DFT-r2SCAN predicts that Nb3C2 (space group #167) has an E_f of -0.61 eV atom⁻¹.

PBE0 predicts that beta-LiGaO2 has an E_f of -2.13 eV atom⁻¹.

DFT-r2SCAN predicts that CaTc(BO3)2 (space group #148) has an E_f of -2.54 eV atom⁻¹.

DFT-r2SCAN gives HfRhPdCu (space group F-43m) an E_f of -0.61 eV atom⁻¹.